| formula | symmetry | system | functional | remark | result |
|---|---|---|---|---|---|
| C14H16N2S4 | C2/c | - | HSE06 | - | calculated lowest direct bandgap 4.41 eV; calculated Eg^SOC 4.39 eV |
| NaLiRuF6 | C2/c | - | r2SCAN | - | enthalpy of formation -2.54 eV atom⁻¹ |
| Mg3CdO4 | Pmn21 | - | r2SCAN | signs depend on the cell's orientation | electronic term of the EO tensor element r33 -1.49 pm/V; electronic term of the EO tensor element r13 0.46 pm/V; electronic term of the EO tensor element r23 0.48 pm/V; electronic term of the EO tensor element r42 0.46 pm/V; electronic term of the EO tensor element r51 0.45 pm/V |
| CdSc2Se4 | Fd-3m | Sc on Cd's site, in the growth that favours it most | r2SCAN+rVV10 with HSE06 band edges | - | formation energy with the Fermi level at midgap 0.11 eV |
| cubic yttria | - | N atom occupying an O lattice site next to a Hf atom occupying an Y lattice site (N_O–Hf_Y) | PBE0 | - | charge-state transition level (+3/+1) referenced to the VBM 1.81 eV; charge-state transition level (+1/0) referenced to the VBM 2.44 eV; charge-state transition level (0/−1) referenced to the VBM 5.83 eV |
| Ba4O3 | P-43m | C on O's site, in the growth that favours it most | r2SCAN+rVV10 with HSE06 band edges | - | energy of formation for net charge 0 with the electron chemical potential at the VBM 2.45 eV; energy of formation for net charge -1 with the electron chemical potential at the VBM 2.49 eV; energy of formation for net charge -2 with the electron chemical potential at the VBM 2.73 eV |
| CaRh4P3 | P4/mmm | - | PET-MAD-S 1.6 (machine-learned potential) | - | C44 70.80 GPa; VRH Poisson's ratio 0.257; vL (polycrystal) 5.871 km/s; polycrystalline shear wave velocity 3.359 km/s; Debye temperature (elastic) 450.5 K |
| As2OS2 | P1 | - | r2SCAN+rVV10 | - | bulk elastic modulus 20 GPa |
| Sr3B2Se6 | C2/c | at a temperature of 600 K | r2SCAN+rVV10 | - | lattice thermal conductivity along the a axis 0.74 W/m·K; κL,b 0.69 W/m·K; lattice thermal conductivity along [001] 0.61 W/m·K |
| aluminum nitride | R3m | - | r2SCAN | - | Fröhlich coupling constant α for electrons 0.853; electron-polaron binding energy Eb 97 meV; effective mass of the electron polaron 0.56 mₑ; Frohlich coupling strength for holes 2.00; stabilisation energy of the hole polaron 232 meV |
| Tl3CeSb2Se6 | C2/m | - | r2SCAN+rVV10 | - | saturation magnetization 0.033 T |
| Li3Y2PuTe6 | C2/m | - | r2SCAN+rVV10 | - | a-axis hole mass mh,a 0.45 mₑ; hole effective mass along the b axis 1.4 mₑ; effective mass of holes along c* 2.8 mₑ |